Calculated properties

Task: estimate the DFT-r2SCAN result for GdYH2O2 (I-42d).
Answer: unit cell volume (24 atoms) 301.4 Å³

Task: estimate the PET-OMat-S (machine-learned potential) result for AuCu3-type LuPd3.
Answer: unit cell volume (4 atoms) 67.72 Å³ and volume per atom 16.93 Å³

Task: estimate the HSEsol result for the cesium gold chloride CsAuCl2 (P63/mmc).
Answer: unit cell volume 380.8 Å³ and number of formula units Z 2

Q: What does DFT-PBEsol give for intermetallic NbRuAgAl (I-4m2)?
A: The unit cell volume (Z = 2) is 123.9 Å³.